Simulation summary

Ta<sub>2</sub>PdAu<sub>3</sub> in P4mm by optB88-vdW → formation energy -0.1 eV per atom
CsNiS<sub>2</sub> in R-3m by HSE → formation energy -0.6 eV per atom
ordered In<sub>4</sub>BiAs<sub>0.5</sub>P<sub>1.5</sub> in Pm by r2SCAN+rVV10 → formation energy -0.1 eV per atom
Sr<sub>3</sub>Au<sub>2</sub>Sn in P4/mmm by r²SCAN → formation energy -0.7 eV per atom